Computed values

crystal; space group; functional; result
GdI2Cl; C2/m; r²SCAN+rVV10; "conventional cell volume 652.5 Å³; number of formula units Z 4"
ScCu2; P6/mmm; r²SCAN-L; unit cell volume (3 atoms) 46.54 Å³
beta-SiC; -; optB88-vdW; "unit cell volume 84.08 Å³; number of formula units Z 4; volume per atom 10.51 Å³"
monoclinic AgLuRaS₃; C2/m; r2SCAN; "cell volume V 599.8 Å³; number of formula units Z 4; volume per atom 24.99 Å³"
cubic IrMnMoGe; F-43m; LDA; "unit cell volume 215.3 Å³; number of formula units Z 4"
Ni2GeSi; Pmc21; SevenNet-0 (machine-learned potential); "volume of the conventional unit cell 103.4 Å³; number of formula units Z 2"
orthorhombic PdLi₂Cl₄; Cmce; r2SCAN; cell volume (Z = 4) 553.0 Å³
rhombohedral LiMgGeNbO₆; R3; PBEsol; "cell volume V (hexagonal axes) 299.7 Å³; number of atoms in the cell 30; volume per atom 9.990 Å³"
trigonal Ga₂NP; P3m1; MACE-MPA-0 (machine-learned potential); conventional cell volume (4 atoms) 64.40 Å³
CaZr4Al2C3; P-3m1; r2SCAN; unit-cell volume (10 atoms) 173.6 Å³
tetragonal RhNiSrSi₂; I-4m2; r2SCAN; "volume of the conventional unit cell 173.0 Å³; number of atoms in the cell 10"
hexagonal AgScGe; P-62m; PBEsol; conventional cell volume (Z = 3) 160.6 Å³